First-principles data

CaPtGeH (P4/nmm) was studied in MACE-MPA-0 (machine-learned potential), where its minimum optical phonon frequency ω_min at the Γ point (imaginary modes negative) equals 81.80 cm⁻¹.

YScN2 (Pmmn) (ε_biax = +1.5% in the (001) plane, all other strains zero) was studied in PET-OMat-S+D3(BJ) (machine-learned potential), where its minimum optical phonon frequency ω_min at the Γ point (imaginary modes negative) equals 57.16 cm⁻¹.